Calculated properties

Na₂S₂O₃ (space group P2₁/c, no. 14) by r²SCAN => hydrostatic bulk modulus 29.7 GPa
La2YFeSn (space group P4/mmm) by r²SCAN => hydrostatic bulk modulus 56.7 GPa
La₂Mg₂Sb₃ (space group C2/m, no. 12) by r2SCAN+rVV10 => hydrostatic bulk modulus 51.2 GPa
Bi₄SnS₇ (space group P3̄m1, no. 164) by r2SCAN+rVV10 => hydrostatic bulk modulus 33.5 GPa